- CsMo3S3 (P63/m), (0001) slab, film thickness 8.8 Å: DFT-LDA (remark: doubtful: it includes the strain energy of another functional's geometry) surface energy per unit area 1.08 J/m^2
- BaRh2B2 (Fddd): DFT (r2SCAN) electric field gradient V_zz at Ba -9.66 ×10²¹ V/m², Ba-site field-gradient asymmetry parameter 0.61, size of the Ba NMR quadrupolar coupling C_Q 55.1 MHz, frequency of the uppermost Ba NQR line 29.2 MHz, electric field gradient V_zz at Rh 11.6 ×10²¹ V/m², Rh-site field-gradient asymmetry parameter 0.28